Simulation summary

| Formula | Symmetry | Method | Result |
|---|---|---|---|
| N3SO2F | Cc | r²SCAN+rVV10 | closest N–N contact distance 1.12 angstrom; S–O nearest-neighbor distance 1.42 angstrom; S–F nearest-neighbor distance 1.56 angstrom |
| Sc₂PdGe | P2₁/m | r²SCAN | Pd–Ge nearest-neighbor distance 2.69 angstrom; Sc–Pd nearest-neighbor distance 2.77 angstrom; Sc–Ge nearest-neighbor distance 2.78 angstrom |
| RuSb | Pnma | r²SCAN | Ru–Sb nearest-neighbor distance 2.62 angstrom |
| KBa₂UO₅ | Immm | r²SCAN+U | U–O nearest-neighbor distance 2.15 angstrom; Ba–O nearest-neighbor distance 2.58 angstrom; K–O nearest-neighbor distance 3.26 angstrom |